{"compound": "Li3Ti3Ir3SnSi2", "space_group": "Imm2, orthorhombic", "method": "rev-vdW-DF2", "unit cell volume (Z = 2) [Å³]": 335.9, "volume per atom [Å³]": 13.99}
{"compound": "Zr2WRh", "space_group": "P4/mmm, tetragonal", "method": "OFR2", "unit cell volume (Z = 1) [Å³]": 71.49}
{"compound": "CsLaCdSe3", "space_group": "Cmcm, orthorhombic", "method": "HSE06", "unit cell volume (Z = 4) [Å³]": 838.5, "volume per atom [Å³]": 34.94}
{"compound": "LaPdBi2", "space_group": "P4/nmm", "method": "r2SCAN+SOC", "cell volume (8 atoms) [Å³]": 220.1, "volume per atom [Å³]": 27.51}
{"compound": "MgPdIn", "space_group": "F-43m", "method": "PBEsol", "cell volume V (Z = 4) [Å³]": 249.1}
{"compound": "Rb2ScSbTe4", "space_group": "P2/m, monoclinic", "method": "r²SCAN", "volume of the conventional unit cell [Å³]": 289.0, "number of atoms in the cell": 8}
{"compound": "ordered VSn0.5Ge0.5H", "space_group": "Pmm2, orthorhombic", "method": "PET-OMat-S (machine-learned potential)", "volume of the unit cell (6 atoms) [Å³]": 70.18}
{"compound": "Na2Ho3Ir4Ge10", "space_group": "P4/mbm", "method": "r²SCAN", "unit cell volume (38 atoms) [Å³]": 733.0, "volume per atom [Å³]": 19.29}
{"compound": "HgZnSSe", "space_group": "P63mc", "method": "Stillinger-Weber (force field)", "volume of the unit cell [Å³]": 192.1, "number of atoms in the cell": 8}
{"compound": "Ag5Cu3", "space_group": "Amm2", "method": "PBEsol", "volume of the conventional unit cell [Å³]": 235.2, "number of formula units Z": 2}
{"compound": "CsRu2As2", "space_group": "I4/mmm, tetragonal", "method": "BEEF-vdW", "conventional cell volume [Å³]": 252.6, "number of formula units Z": 2}
{"compound": "Sb2B3N5", "space_group": "R3m", "method": "SevenNet-l3i5 (machine-learned potential)", "unit cell volume (hexagonal axes) [Å³]": 304.9, "number of atoms in the cell": 30}
{"compound": "AlN", "space_group": "F-43m, cubic", "method": "PBEsol", "volume of the unit cell (8 atoms) [Å³]": 84.02}
{"compound": "RhPdCuSb", "space_group": "F-43m", "method": "r²SCAN", "volume of the unit cell (16 atoms) [Å³]": 242.1}
{"compound": "NbPd6Sb", "space_group": "P4/mmm", "method": "r2SCAN+SOC", "volume of the unit cell (Z = 1) [Å³]": 126.4}
{"compound": "K3Na3Sb2AsH3", "space_group": "R3", "method": "PBEsol", "conventional cell volume (hexagonal axes) [Å³]": 960.1, "number of formula units Z": 3}